* ZnNbF₆ [P312, no. 149]: r2SCAN density of states effective mass for electrons 17 m_0, effective conduction band density of states (300 K) 1.8e+21 cm^-3, ΔE to next CB (same spin) 0.01 eV, mh* 29 m_0, hole DOS effective mass 14 m_0, hole effective density of states (Nv) at 300 K 1.3e+21 cm^-3